Q: What does r2SCAN+rVV10 give for antiperovskite SnLa3N?
A: The net spin moment is 0.00 μB/atom.

Task: estimate the r2SCAN result for trigonal Hf2NaPS2 [P-3m1].
Answer: net spin moment 0.00 μB/atom